First-principles data

We ran r2SCAN on HfZrCSi in P4/mmm and found that its C13 is 63.40 GPa, its C33 is 332.3 GPa, its C44 is 75.79 GPa, its polycrystalline Poisson's ratio ν (Hill average) is 0.240, its longitudinal wave velocity of the polycrystalline aggregate is 6.000 km/s and its vt (polycrystal) is 3.510 km/s.
We ran r²SCAN+D4 on ScPtAs in F-43m and found that its D_calc is 9.16 g/cm3 and its N(EF) is 0.003 per eV per atom.
We ran r2SCAN on SrIn3 in P6_3/mmc and found that its mean atomic volume is 28.9 Å^3/atom.
We ran r²SCAN+U+rVV10 on Rb3FeCl5 in I422 and found that its largest altermagnetic band splitting is 0.03 eV, its mean altermagnetic spin-splitting energy ⟨ΔE⟩ is 0.002 eV and its energy gain of the most stable altermagnetic configuration over the lowest non-altermagnetic one is 0.0 meV per magnetic atom.
When Cs2NaBP2 in C2/m is calculated with r²SCAN+rVV10, the heat of formation is -0.56 eV atom⁻¹.
When copper (Cu) in Fm-3m (1.5 GPa) is calculated with PBEsol, the density of states within about 0.2 eV of the Fermi energy is 0.295 states/eV per atom, the Fermi velocity averaged over the Fermi surface is 10.99 10⁵ m/s, the shear modulus (VRH average) is 60.53 GPa, the polycrystalline Young's modulus (Hill) is 162.5 GPa, the C11 is 213.0 GPa and the C12 is 151.6 GPa. Experimentally, Cu (Fm-3m) at ambient pressure has a shear modulus of 45.5 GPa (polycrystal, 291 K, worked, oscillation method). Experimentally, Cu (cubic, Fm-3m) at ambient pressure has a C12 of 121.4 GPa (single crystal, 298 K). Experimentally, Cu (fcc, Fm-3m) at ambient pressure has a Young's modulus of 125 GPa and a C11 of 168 GPa (single crystal, 298 K).
We ran r²SCAN+rVV10 on Eu(PF6)Cl in P6_3/mmc (remark: the magnetic order is undecided) and found that its maximum magnetic moment on an individual atom is 6.82 μ_B, its magnetic polarization J is 0.62 T and its magnetic energy difference ΔE = E_other − EFM (lowest-energy other order) is 0.0 meV per magnetic atom.
When CaBi2Se4 in R-3m is calculated with DD-r²SCANH with spin-orbit coupling, the calculated band gap is 0.54 eV.
We ran vdW-DF-C09 on LiAgIn2Te4 in I-4 and found that its harmonic mean of the directional hole effective masses is 0.250 mₑ.
We ran r2SCAN on Ti3SbH3 in Pm-3n and found that its D_calc is 5.82 g/cm3, its formation energy with respect to competing phases is 12 meV/atom, its cohesive energy per atom is 3.92 eV atom⁻¹ and its N(EF) is 0.35 per eV per atom.
We ran PET-OMat-S+D3(BJ) (machine-learned potential) on MgZn2SeTe2 in I-4m2 and found that its C44 is 22.38 GPa, its polycrystalline Poisson's ratio ν (Hill average) is 0.329, its longitudinal wave velocity of the polycrystalline aggregate is 3.842 km/s, its vt (polycrystal) is 1.940 km/s and its θD from elastic constants is 213.9 K.
When the (001) face of rutile magnesium fluoride (d_slab = 6.0 Å) is calculated with r2SCAN, the E_vac − E_VBM is 8.69 eV.
We ran PBE on Li2KAgF4 in I-4 and found that its ε(0) is 8.8.
When GdScGe in I4/mmm is calculated with PBE, the D_calc is 6.39 g/cm3, the formation energy with respect to competing phases is -21 meV/atom, the cohesive energy per atom is 4.59 eV atom⁻¹ and the N(EF) is 0.70 per eV per atom.
We ran PET-OMAD-S (machine-learned potential) on anti-CdCl2-type cesium oxide (3 GPa) and found that its bulk modulus B is 27 GPa.
When CsLaHg2Cd2 in P-3m1 is calculated with r2SCAN, the mean atomic volume is 33.7 Å^3/atom.